First-principles data

HSE06 run on zinc-blende ZnSe [F-43m], vacancy of Zn next to interstitial H (remark: the host may rearrange around v_Zn–H_i(+1); shallow levels aren't counted) finished: max. stable charge state = 1 e
HSE06 run on α-Al2O3 [R-3c], v_O-N_O associate (remark: shallow levels aren't counted) finished: max. stable charge state = 4 e, lowest stable charge state = -1 e
HSE06 run on HfO4Zr [Pc], Y_Zr-Al_Zr associate, atomically ordered alloy (remark: the host may rearrange around Al_Zr–Y_Zr(+1); shallow levels aren't counted) finished: max. stable charge state = 1 e
HSE06 run on monoclinic O2Zr [P21/c], Cl_O-Al_Zr associate (remark: the host may rearrange around Al_Zr–Cl_O(+4); shallow levels aren't counted) finished: max. stable charge state = 4 e